DFT results

Task: estimate the r2SCAN result for ZrTaRu intermetallic (space group Cmcm) (remark: metallic, and in good metals electrons carry most of the heat).
Answer: K/μ 2.17, longitudinal sound velocity 5.18 km/s, transverse sound velocity 2.77 km/s, average acoustic velocity 3.09 km/s, Debye temperature TD 354 K and minimum lattice thermal conductivity κ_min 0.88 W m-1 K-1

Q: What does r2SCAN give for La2NiPdP2 (lanthanum nickel palladium phosphide) (space group P-6m2) (remark: metallic, and in good metals electrons carry most of the heat)?
A: The K/μ is 2.33, the longitudinal sound velocity is 5.04 km/s, the transverse sound velocity is 2.63 km/s, the average acoustic velocity is 2.94 km/s, the Debye temperature TD is 322 K and the minimum lattice thermal conductivity κ_min is 0.77 W m-1 K-1.

Task: estimate the r2SCAN result for LaYAu4 intermetallic (space group C2/m) (remark: metallic, and in good metals electrons carry most of the heat).
Answer: K/μ 3.46, longitudinal sound velocity 2.80 km/s, transverse sound velocity 1.28 km/s, average acoustic velocity 1.44 km/s, Debye temperature TD 152 K and minimum lattice thermal conductivity κ_min 0.37 W m-1 K-1

Task: estimate the r2SCAN result for La2Y3S4 (lanthanum yttrium sulfide) (space group C2/m) (remark: metallic, and in good metals electrons carry most of the heat).
Answer: K/μ 1.83, longitudinal sound velocity 5.08 km/s, transverse sound velocity 2.86 km/s, average acoustic velocity 3.18 km/s, Debye temperature TD 325 K and minimum lattice thermal conductivity κ_min 0.71 W m-1 K-1

Task: estimate the r2SCAN result for Ag3 N5 O6 (space group Cmc21).
Answer: K/μ 4.74, longitudinal sound velocity 3.23 km/s, transverse sound velocity 1.31 km/s, average acoustic velocity 1.48 km/s, Debye temperature TD 189 K and minimum lattice thermal conductivity κ_min 0.60 W m-1 K-1

Q: What does r2SCAN give for La2Rh3Al5 (space group Ibam) (remark: metallic, and in good metals electrons carry most of the heat)?
A: The K/μ is 2.81, the longitudinal sound velocity is 5.05 km/s, the transverse sound velocity is 2.48 km/s, the average acoustic velocity is 2.78 km/s, the Debye temperature TD is 310 K and the minimum lattice thermal conductivity κ_min is 0.78 W m-1 K-1.

Q: What does r2SCAN give for Y2IrAgAl4 intermetallic (space group Amm2) (remark: metallic, and in good metals electrons carry most of the heat)?
A: The K/μ is 1.67, the longitudinal sound velocity is 5.21 km/s, the transverse sound velocity is 3.01 km/s, the average acoustic velocity is 3.34 km/s, the Debye temperature TD is 371 K and the minimum lattice thermal conductivity κ_min is 0.87 W m-1 K-1.

Task: estimate the r2SCAN result for Ru6ZnSi5 (space group Immm) (remark: metallic, and in good metals electrons carry most of the heat).
Answer: K/μ 2.31, longitudinal sound velocity 6.87 km/s, transverse sound velocity 3.60 km/s, average acoustic velocity 4.03 km/s, Debye temperature TD 517 K and minimum lattice thermal conductivity κ_min 1.5 W m-1 K-1